Computed values

At the a learned potential, harmonic, on a structure that the potential relaxed and DFT didn't level, Pt4CuGaGe (P4/mmm) shows an ω_upper/ω_lower of the lowest phonon gap (MLIP, 1 if none) of 1.04, a zero-point energy from a machine-learned potential of 26.9 meV/atom and a vibrational entropy at 298 K from a machine-learning potential of 259.7 J/(mol K).
According to PBEsol, LaYS2 (P4/mmm) has a directionally averaged linear coefficient of thermal expansion (CTE) at 300 K of 10.91 ×10⁻⁶ K⁻¹, a thermodynamic Grüneisen parameter γth at 300 K of 1.806, a heat capacity Cp at 300 K of 95.40 J/(mol K) and a S(298.15 K) of 127.80 J/(mol K).
According to PET-OMAD-S (machine-learned potential), ilmenite MgSnO3 has a directionally averaged linear coefficient of thermal expansion (CTE) at 300 K of 7.711 ×10⁻⁶ K⁻¹, a thermodynamic Grüneisen parameter γth at 300 K of 1.212, a heat capacity Cp at 300 K of 95.90 J/(mol K) and a S(298.15 K) of 84.70 J/(mol K).
According to PBE, tetragonal B2AsN (P-4m2) has a directionally averaged linear coefficient of thermal expansion (CTE) at 300 K of 6.200 ×10⁻⁶ K⁻¹, a thermodynamic Grüneisen parameter γth at 300 K of 1.372, a heat capacity Cp at 300 K of 61.60 J/(mol K) and a S(298.15 K) of 45.36 J/(mol K).